First-principles data

Formula	Symmetry	System	Functional	Result
HoZrSb	I4/mmm, no. 139	-	r2SCAN+rVV10	energy above hull 0.0 meV/atom; states at Fermi level 0.93 per eV per atom; unenhanced Sommerfeld coefficient 6.54 mJ/(mol K²); density 8.47 g/cm³; net moment without 4f moments 0.18 μB per formula unit; formation energy with spin-orbit coupling -0.941 eV/atom
V2AlC MAX phase	P63/mmc	element: C	a learned potential, harmonic, on a structure that the potential relaxed and DFT didn't	ratio of the lowest phonon gap's upper edge to its lower (1 if there is no gap) by a learned potential 1.65; zero-point energy by a learned potential 70.5 meV per atom; vibrational entropy at 298 K by a learned potential 66.0 J/(mol K); mean frequency of C's vibrations by a learned potential 658 cm⁻¹; root-mean-square displacement of C along one axis at 298 K by a learned potential 0.059 Å
CaRh2O4	Pnma, no. 62	-	r2SCAN	isochoric heat capacity (50 K) 11.2 J/(mol K); isochoric heat capacity (100 K) 44.1 J/(mol K); isochoric heat capacity (200 K) 100.1 J/(mol K); isochoric heat capacity (298 K) 130.9 J/(mol K); isochoric heat capacity (600 K) 161.7 J/(mol K); isochoric heat capacity (1000 K) 169.4 J/(mol K)
cupromolybdite (Cu3Mo2O9)	-	-	r2SCAN	vibrational entropy (50 K) 31 J/(mol K); vibrational entropy (100 K) 97 J/(mol K); vibrational entropy (200 K) 218 J/(mol K); vibrational entropy (298 K) 316 J/(mol K); vibrational entropy (600 K) 522 J/(mol K); vibrational entropy (1000 K) 692 J/(mol K)
Ru3Sn2S2	R-3m, no. 166	-	r2SCAN	energy above hull 78 meV/atom; cohesive energy 4.77 eV/atom; states at Fermi level 0.37 per eV per atom; unenhanced Sommerfeld coefficient 6.02 mJ/(mol K²); density 8.15 g/cm³; formation energy with spin-orbit coupling -0.292 eV/atom
ZnSnAsP	Cc	-	r2SCAN	vibrational entropy (50 K) 16.0 J/(mol K); vibrational entropy (100 K) 45.2 J/(mol K); vibrational entropy (200 K) 95.2 J/(mol K); vibrational entropy (298 K) 130.4 J/(mol K); vibrational entropy (600 K) 196.8 J/(mol K); vibrational entropy (1000 K) 247.2 J/(mol K)
Ti5AlTe2	I4/mcm	-	r2SCAN	energy above hull 30 meV/atom; cohesive energy 4.50 eV/atom; states at Fermi level 0.86 per eV per atom; unenhanced Sommerfeld coefficient 16.24 mJ/(mol K²); density 6.12 g/cm³; formation energy with spin-orbit coupling -0.546 eV/atom
TiTa2C	Cmmm, no. 65	on the lattice of ZrTa2C	PBEsol+DMFT	electronic heat capacity coefficient γ 8.884 mJ/(mol K²)
Ag2RhF6	P4_2/mnm, no. 136	-	r2SCAN	energy above hull 0.0 meV/atom; cohesive energy 3.37 eV/atom; states at Fermi level 0.66 per eV per atom; unenhanced Sommerfeld coefficient 14.04 mJ/(mol K²); density 5.38 g/cm³
Ca2GeSi	Amm2, no. 38	-	r2SCAN	energy above hull 6 meV/atom; cohesive energy 3.86 eV/atom; states at Fermi level 0.35 per eV per atom; unenhanced Sommerfeld coefficient 3.32 mJ/(mol K²); density 3.11 g/cm³
ZrAl8C7	R-3m, no. 166	-	r2SCAN	isochoric heat capacity (50 K) 16 J/(mol K); isochoric heat capacity (100 K) 74 J/(mol K); isochoric heat capacity (200 K) 192 J/(mol K); isochoric heat capacity (298 K) 267 J/(mol K); isochoric heat capacity (600 K) 355 J/(mol K); isochoric heat capacity (1000 K) 382 J/(mol K)
Mg2Si5O12	I222, no. 23	-	r2SCAN, harmonic	ratio of the lowest phonon gap's upper edge to its lower (1 if there is no gap) by r2SCAN 1.22; zero-point energy by r2SCAN 98.3 meV per atom; vibrational entropy at 298 K by r2SCAN 289 J/(mol K)